At the optPBE-vdW level, Ti replacing Hf (Ti_Hf) (14-fold site) in Hf4O [Pm-3m] (1 of 32 replaced) shows a density of states within about 0.4 eV of the Fermi energy of 0.774 states/eV per atom.